First-principles data

* CsRb4Tl3Sn8O12 (R3): r²SCAN unit cell volume (hexagonal axes) 2053 Å³, number of formula units Z 3